DFT results

[r2SCAN] amorphous Ni50B30Ta20 (remark: a learned potential made the glass): Kubo-Greenwood resistivity at 300 K = 188 micro-ohm cm